Calculated properties

At the r2SCAN meta-GGA level, BaAu5Ge2 [Immm] shows a nearest neighbours (Au–Ge) of 2.50 Å and a nearest neighbours (Ba–Ge) of 3.48 Å.

At the r2SCAN meta-GGA level, yttrium orthophosphate [#63] shows an energy above hull of 25 meV/atom, a cohesive energy of 6.42 eV/atom and a density of 4.21 g/cm³. In experiments on YPO4 (xenotime, I41/amd), the density is 4.25 g/cm³.

At the r2SCAN+rVV10 level, TlUCl6 (thallium uranium chloride) [#12] shows a field gradient Vzz (Tl) of -2.66 ×10²¹ V/m² and a field gradient's asymmetry (Tl) of 0.20.

At the r2SCAN+U level, trititanium pentoxide [#12] (calculated at 600 K) shows a frequency below which heat is carried (50%) of 95 cm-1 and a frequency below which heat is carried (90%) of 352 cm-1.

According to r2SCAN+U, MnInO(BO3) [Pnma] has a largest atomic moment of 4.19 μB, a magnetisation of 0.00 T and a lead of parallel spins over the best other order of -10 meV per magnetic atom.

At the r2SCAN meta-GGA level, CaPtAuGe2 (calcium platinum gold germanide) [#129] shows a width of hyperbolic range of 0.00 eV and a mean interband ε2 from 800 to 2500 nm of 29.

According to r2SCAN meta-GGA, the (103) surface of ZrAg2 [I4/mmm] has a surface energy of 1.48 J/m².

At the r2SCAN+rVV10 level, Sr2PdSi [R3m] shows a layer strain when freed of 2.2 %, a layer spacing in the crystal of 8.18 Å and a shortest contact between layers of 4.78 Å.

According to r2SCAN meta-GGA, intermetallic La5Ir2AgIn2 [#127] has a states at the Fermi level per eV per atom of its element (La 5d) of 0.63, a states at the Fermi level per eV per atom of its element (La 4f) of 0.077, a states at the Fermi level per eV per atom of its element (Ir 5d) of 0.17, a states at the Fermi level per eV per atom of its element (Ag 4d) of 0.032, a states at the Fermi level per eV per atom of its element (In 5s) of 0.040 and a states at the Fermi level per eV per atom of its element (In 5p) of 0.39.

According to r2SCAN meta-GGA, Mg2IrB6 (magnesium iridium boride) [#55] has a plasma frequency of 1.10 eV, a rms Fermi velocity of 3.45 ×10⁵ m/s, a resistivity times mean free path of 148 ×10⁻¹⁶ Ω m², a lowest plasma frequency of 0.92 eV, a highest plasma frequency of 1.21 eV and a resistivity times mean free path along best axis of 125 ×10⁻¹⁶ Ω m².

According to HSE06 hybrid DFT, SrScP2O8 [#12] has a sizes of the largest moments within atomic spheres (O) of 0.26 μB.

According to r2SCAN meta-GGA, SrCuAs (strontium copper arsenide) [#129] has a lattice constant a of 4.348 Å, a lattice constant c of 6.968 Å, a density of 5.700 g/cm³, a mean distance to the nearest neighbour of 2.763 Å and a mean distance from As to its 4 nearest neighbours of 2.604 Å.

According to r2SCAN meta-GGA, Ca2Cu3AlGe4 (calcium copper aluminum germanide) [#115] has a bulk modulus of 85 GPa.

According to r2SCAN+rVV10 with HSE06 band edges, Al on Hf's site in KAgHfTe2Se [P21/m] has a transition level above valence band (0/-1) of 0.03 eV and a transition level below conduction band (0/-1) of 0.59 eV.

According to r2SCAN meta-GGA, Ag2ScTi2S6 (silver scandium titanium sulfide) [#162] has a density of 4.26 g/cm³.

At the r2SCAN meta-GGA level, V10Ga6N [P-31m] shows a nearest neighbours (V–N) of 2.04 Å, a nearest neighbours (V–V) of 2.43 Å and a nearest neighbours (V–Ga) of 2.52 Å.

At the r2SCAN meta-GGA level, Ba3MgO4 (barium magnesium oxide) [#65] (remark: without LO-TO splitting) shows a highest zone-center phonon of 460 cm⁻¹.

At the HSE06 hybrid DFT level, melt-quenched amorphous As27Te64.2Se8.8 (at.%) (remark: a learned potential made the glass) shows a theoretical gap without tail states of 1.323 eV.

At the DFT (PBE) level, olivine lithium magnesium phosphate shows a formation energy of -2.54 eV per atom.

At the r2SCAN meta-GGA level, CuNbO3 (copper niobium oxide) [#167] shows an elastic constant (C11) of 353 GPa, an elastic constant (C12) of 199 GPa, an elastic constant (C13) of 172 GPa, an elastic constant (C33) of 287 GPa, an elastic constant (C44) of 72.6 GPa and an elastic constant (C14) of -48.9 GPa.

According to PET-OMat-S (machine-learned potential), TiNiSi4 (titanium nickel silicide) [#166] has an elastic constant C44 of 89.73 GPa, a Poisson's ratio (Hill average) of 0.276, a longitudinal speed of sound in a polycrystal of 7.124 km/s, a transverse speed of sound in a polycrystal of 3.966 km/s and an elastic Debye temperature of 535.0 K.

At the r2SCAN meta-GGA level, YBi(BO3)2 [R-3] shows a magnetic moment of 0.00 μB per atom.

According to r2SCAN+rVV10, C16H12N6Pd [#14] has a hole mass (along b) of 8.8 m_e and a hole mass (along c) of 26 m_e.

According to r2SCAN meta-GGA, intermetallic ZrPdGa2 [#63] has a colour CIELAB (L*) of 76, a colour CIELAB (a*) of 1, a colour CIELAB (b*) of 0.00 and a colour CIELAB (C*) of 1.